When Ti5RuZn4 in P4/mmm is calculated with r2SCAN meta-GGA, the density of states at the Fermi energy is 0.32 per eV per atom.

We ran r2SCAN meta-GGA on monoclinic MnSbSe in P2₁/c and found that its density of states at the Fermi energy is 0.24 per eV per atom.

We ran r2SCAN meta-GGA on Ag2MgF5 in Pbcn and found that its density of states at the Fermi energy is 0.12 per eV per atom.

We ran r2SCAN meta-GGA on hexagonal Ba₅SrIn₃ in P6₃/mcm and found that its density of states at the Fermi energy is 1.12 per eV per atom.